DFT results

Within r²SCAN, Ba₂Cu₇(AsO₄)₆ [No. 2] is found to have a bulk modulus of 81 GPa.
Within r2SCAN+rVV10, Ba₃AlSb₃ [No. 64] is found to have a bulk over shear modulus of 1.96, a longitudinal sound speed of 3.42 km/s, a transverse sound speed of 1.89 km/s, a mean sound speed of 2.10 km/s, a Debye temperature of 185 K and a minimum lattice thermal conductivity of 0.35 W/(m K).
Na₄Au₂BiSb [No. 38] was studied in r2SCAN+rVV10, where its electrons per atom (filled shells, Au 5d) equals 9.8, its band centre from the valence band top (filled shells, Au 5d) equals -4.00 eV, its electrons per atom (filled shells, Bi 6s) equals 1.8, its band centre from the valence band top (filled shells, Bi 6s) equals -10.60 eV, its electrons per atom (filled shells, Bi 6p) equals 4.3 and its band centre from the valence band top (filled shells, Bi 6p) equals -1.74 eV.
Within r²SCAN, Ca₂ZrPbO₆ [No. 146] is found to have a volume of 13.7 Å³/atom.
Y2Bi2O7 [C2221] was studied in HSE, where its theoretical band gap equals 2.28 eV.
Zn₂MnGeO₆ [No. 146] was studied in r2SCAN+U, where its volume equals 9.8 Å³/atom.
Sr₂Te₃O₈ [No. 15] was studied in r²SCAN, where its electron mass (at 4° from [10−1]) equals 0.81 m_e, its electron mass (along b) equals 2.9 m_e and its electron mass (at 9° from [101]) equals 3.5 m_e.
Within r2SCAN with HSE06 band edges, P vacancy in MgSiAsP [Cc] (remark: further charges may be stable) is found to have a zero phonon line (hole capture at charge 0) of 0.94 eV, a relaxation energy (hole capture at charge 0) of 0.25 eV, a mean phonon energy (hole capture at charge 0) of 26 meV, a lower bound on the Huang Rhys factor (hole capture at charge 0) of 9.6, a classical barrier to nonradiative capture (hole capture at charge 0) of 0.47 eV and an emission peak if radiative (hole capture at charge 0) of 0.69 eV.
Ti₂AgNiAl₂ [No. 187] was studied in SevenNet-l3i5 (machine-learned potential), where its lowest optical phonon at the zone centre (negative if imaginary) equals 79.63 cm⁻¹.
Within r²SCAN, BaSr₂GaO₄F [No. 140] is found to have an energy above hull of 0.0 meV/atom, a cohesive energy of 5.35 eV/atom and a density of 5.67 g/cm³.
Within r²SCAN, Hf₂Pd₂Au₂InAl [No. 115] is found to have a formation energy of -0.64 eV/atom.
MgMn₃Te₄ [No. 115] was studied in r2SCAN+rVV10 (remark: without LO-TO splitting), where its highest zone-center phonon equals 283 cm-1.
Within r²SCAN, Sc₂Pd₂Al [No. 15] is found to have an interband ε2 (0.5 eV) of 91, an interband ε2 (0.75 eV) of 55, an interband ε2 (1 eV) of 41, an interband ε2 (1.25 eV) of 32, an interband ε2 (1.5 eV) of 23 and an interband ε2 (2 eV) of 13.
Within HSE, C on Al's site next to interstitial H in α-Al2O3 [R-3c] (remark: C_Al–H_i(-4) can rearrange into a lower defect; some electrons of C_Al–H_i(-4) may be the host's own; C_Al–H_i(-4) may not be converged; shallow levels aren't counted) is found to have a lowest stable charge of -4 e.
γ-tungsten trioxide (101̄) was studied in r2SCAN+rVV10, where its surface energy equals 0.79 J/m2.
Ba₂V₂O₅ [No. 123] was studied in r2SCAN+U, where its electrons per atom (filled shells, Ba 5p) equals 5.9, its band centre from the Fermi level (filled shells, Ba 5p) equals -12.51 eV, its electrons per atom (filled shells, V 3d) equals 3.2, its band centre from the Fermi level (filled shells, V 3d) equals -2.83 eV, its electrons per atom (filled shells, O 2p) equals 5.1 and its band centre from the Fermi level (filled shells, O 2p) equals -4.08 eV.